First-principles data

crystal & space group & case & method & remark & result \\
\hline
orthorhombic Mn$_4$AsP$_3$ & Pmm2 & - & r2SCAN & - & elastic constant (C55) 44.2 GPa; elastic constant (C66) 80.0 GPa \\
trigonal HgZn$_3$STe$_3$ & P3m1 & +2.4% biaxial strain in the (10-10) plane & revPBE0 & doubtful & computed smallest direct gap 1.062 eV \\